DFT results

Compound; Symmetry; Case; expt.; Theory; Remark; Result
ZrMo2 on 6H-SiC(0001); -; -; -; DFT (r2SCAN); -; interface energy 0.64 J/m²
CdAg₂P₂S₆; C2/c; -; -; r2SCAN+rVV10; -; "mean on site force constant (Ag) 60 N/m; mean on site force constant (Cd) 74 N/m; mean on site force constant (P) 350 N/m; mean on site force constant (S) 155 N/m"
AlTe; P6₃/mmc; -; -; G0W0 with spin-orbit coupling; -; theoretical band gap 1.88 eV
Sr₆SeS₅; C2/m; sulfur-on-selenium antisite, at the chemical potential limit most favorable to the defect; -; r2SCAN+rVV10 with HSE06 band edges; -; formation energy with Fermi level in mid gap -0.03 eV
WRb₃Cl₂F₆; P3̄m1; -; -; r2SCAN+U shifted to the HSE06 gap; -; "refractive index at long wavelengths 1.57; electronic permittivity 2.47; refractive index at 589 nm 1.59; birefringence at long wavelengths 0.004; birefringence at 589 nm 0.003; onset of direct absorption at 1 per μm 3.32 eV"
Na2Y2B2TeO10; P21/c; -; -; DFT (r2SCAN); -; "bulk over shear modulus 2.26; longitudinal sound speed 6.28 km/s; transverse sound speed 3.31 km/s; mean sound speed 3.71 km/s; Debye temperature 481 K; minimum lattice thermal conductivity 1.4 W/(m K)"
TmCrO3; Pnma; -; ordered moment = 2.58 μB (for Cr, 4.2 K); DFT (r2SCAN); 4f moments left out; "largest atomic moment 2.34 μB; magnetisation 0.00 T; lead of parallel spins over the best other order -28 meV per magnetic atom"
In₄Pd₅Hf; P4/mmm; -; -; DFT (r2SCAN); -; "states at the Fermi level per eV per atom of its element (Hf 5d) 0.65; states at the Fermi level per eV per atom of its element (Pd 4d) 0.19; states at the Fermi level per eV per atom of its element (In 5s) 0.086; states at the Fermi level per eV per atom of its element (In 5p) 0.32"
TiPt2In; Fm-3m; -; -; hybrid DFT (HSE06); doubtful: it includes the strain energy of another functional's geometry; formation energy -0.82 eV per atom
Y₈CP₃Se₄; R3̄m; -; -; DFT (r2SCAN); -; states at the Fermi level 0.31 per eV per atom
Ni₂YSb₂; P4/nmm; (100) surface plane, 8.7 Å thick layer; -; hybrid DFT (HSE06); doubtful: it includes the strain energy of another functional's geometry; surface energy 0.85 J/m²
RbAcRhO3; C2/m; -; -; DFT (r2SCAN); -; net magnetic moment 0.00 μB per atom